Computed values

PBEsol+DMFT run on tetragonal Hf2MnRh intermetallic (P4/mmm) finished: electronic specific-heat coefficient γ = 2.600 mJ/(mol K²)
r²SCAN run on orthorhombic niobium phosphide Nb2P (Pnma) finished: energy above hull (E_hull) = 56 meV atom⁻¹, E_coh per atom = 6.29 eV atom⁻¹, Fermi-level density of states = 0.52 per eV per atom, band value of the electronic specific heat coefficient = 3.63 mJ/(mol K²), mass per unit volume = 7.57 g/cm³
PBEsol+DMFT run on tetragonal LaNi9In2 intermetallic (P4/mbm) finished: electronic specific-heat coefficient γ = 59.56 mJ/(mol K²)
r²SCAN run on tetragonal La2Rh5Zn2Bi intermetallic (P4/mbm) finished: energy above hull (E_hull) = 58 meV atom⁻¹, E_coh per atom = 4.63 eV atom⁻¹, Fermi-level density of states = 0.37 per eV per atom, band value of the electronic specific heat coefficient = 8.7 mJ/(mol K²), mass per unit volume = 10.33 g/cm³, formation energy per atom including spin-orbit coupling = -0.588 eV atom⁻¹
r²SCAN+rVV10 run on K4MnSc3Te8 (R-3m) finished: energy above hull (E_hull) = 33 meV atom⁻¹, E_coh per atom = 3.78 eV atom⁻¹, Fermi-level density of states = 0.20 per eV per atom, band value of the electronic specific heat coefficient = 7.4 mJ/(mol K²), mass per unit volume = 4.49 g/cm³, formation energy per atom including spin-orbit coupling = -1.286 eV atom⁻¹
r²SCAN, harmonic run on tetragonal Mg2SeS (P-4m2) finished: upper-to-lower edge frequency ratio of the lowest phonon band gap (r2SCAN, 1 if no gap) = 1.16, zero-point energy (r2SCAN) = 40.8 meV atom⁻¹, r2SCAN phonon entropy S_ph(298 K) = 114.4 J/(mol K)
r²SCAN, harmonic, at constant volume run on MgAl3 (R-3m) finished: harmonic vibrational heat capacity at 298 K calculated with r2SCAN = 91.2 J/(mol K)
PBEsol+DMFT run on monoclinic vanadium diphosphide (VP2) (C2/m), +1.6% uniaxial strain along [001], other dimensions held finished: electronic specific-heat coefficient γ = 1.095 mJ/(mol K²)